Calculated properties

At the r2SCAN level, CoPt5 [Cmmm] shows an energy above hull of 0.0 meV/atom, a cohesive energy of 5.63 eV/atom, a states at Fermi level of 0.97 per eV per atom, an unenhanced Sommerfeld coefficient of 13.68 mJ/(mol K²), a density of 19.38 g/cm³ and a formation energy with spin-orbit coupling of -0.077 eV/atom.

At the r²SCAN+rVV10 level, Ba3Cu2Sb4 [C2/m, no. 12] shows an energy above hull of 89 meV/atom, a cohesive energy of 3.68 eV/atom, a states at Fermi level of 0.43 per eV per atom, an unenhanced Sommerfeld coefficient of 9.18 mJ/(mol K²), a density of 5.85 g/cm³ and a formation energy with spin-orbit coupling of -0.782 eV/atom.